First-principles data

Task: estimate the PET-OMat-S+D3(BJ) (machine-learned potential) result for a sheet of Sb2Se3 (space group Pnma) (4 layers).
Answer: energy of cleavage 0.53 J/m^2

Q: What does r²SCAN give for Na4BiH (space group P-6)?
A: The formation energy per atom is -0.28 eV per atom.

Q: What does HSE06 give for BeSn2F6 (space group C2)?
A: The calculated band gap is 4.77 eV.

Task: estimate the HSE06 result for pyrite titanium(IV) oxide.
Answer: calculated band gap 2.90 eV
Experimentally, TiO2 (phase not stated) has a band gap of 3.2 eV.

Task: estimate the r2SCAN result for a 4H-SiC crystal grown at 1500 °C (anion share 1) with Al incorporated at 10^17.55 cm⁻³.
Answer: log₁₀ of the hole density in cm⁻³ 17.13 and chemical-potential supersaturation -1.46 eV

Q: What does CHGNet 0.3.0 (machine-learned potential) give for B1 scandium(III) nitride (-3.6% (001) biaxial strain)?
A: The strain energy is 26.83 meV/atom and the average in-plane stress (tensile positive) is -12.91 GPa.

Task: estimate the LDA result for AlBN2 (space group P-4m2) (applied [100]–[001] shear of +3.6%).
Answer: lowest zone-center optical phonon frequency (negative if imaginary) 434.8 1/cm

Task: estimate the GGA-PBEsol result for YThFe4Ge4 (space group P4/mmm).
Answer: volume 15.8 A^3/atom

Q: What does GGA-PBEsol give for rock-salt CaO (space group Fm-3m) (+1.6% uniaxial strain along [111])?
A: The electron effective mass m* is 0.55 m_0.
When unstrained CaO (phase not stated) is measured, the electron mass is 0.5 m_e (700 K, Hall mobility).

Q: What does GGA-PBEsol give for a neutral vacant Ni site (Va_Ni) in nickelous oxide (space group R-3m) (28-atom supercell)?
A: The average outward relaxation of the first-neighbor shell around the defect is 0.176 Å and the maximum host-atom displacement is 0.177 Å.

Task: estimate the r²SCAN result for a (011)-oriented Dy3Cu4Ge4 surface (space group Immm).
Answer: work function Φ 3.78 eV

Task: estimate the GGA-PBEsol result for Hf3Ru3GeAs2 (space group P-62m).
Answer: density 12.37 g/cm^3 and total density of states (TDOS) at EF 0.51 per eV per atom